DFT results

r²SCAN gives cubic BaLaAlHfO6 (F-43m, #216) a unit cell volume (Z = 4) of 505.6 Å³.
r²SCAN predicts that monoclinic Ba(O2)2 (P2_1/c, #14) has a cell volume of 339.2 Å³ and a number of atoms in the cell of 20.
HSE06 gives rhombohedral CsKH2 (R3m, #160) a volume of the conventional unit cell (hexagonal axes) of 327.3 Å³, a number of formula units Z of 3 and a volume per atom of 27.27 Å³.
r²SCAN predicts that tetragonal CsLiZnTe2 (I-4m2, #119) has a volume of the unit cell (10 atoms) of 316.6 Å³ and a volume per atom of 31.66 Å³.
WC gives orthorhombic MgB2C2 (Pnnm, #58) a volume of the unit cell (10 atoms) of 91.76 Å³.
PBE predicts that trigonal Ir2NiCu3 (P-3m1, #164) has a cell volume (6 atoms) of 77.59 Å³.
r²SCAN+D3(BJ) gives trigonal HfPtS2Se2 (P3m1, #156) a volume of the unit cell (Z = 2) of 267.6 Å³ and a volume per atom of 22.30 Å³.
LDA predicts that CaF2-type CoSi2 has a unit cell volume (12 atoms) of 146.6 Å³.